At the G0W0 from r²SCAN level, BaZr(BO3)2 [R-3c] shows a complexity factor of the electrons by G0W0 of 1.2, an electron mass by G0W0, in the lightest direction of 1.06 mₑ, an electron mass by G0W0, in the heaviest direction of 3.41 mₑ, an assured complexity factor of the electrons by G0W0 of 1.2 and an assured density-of-states mass of the electrons by G0W0 of 1.57 mₑ.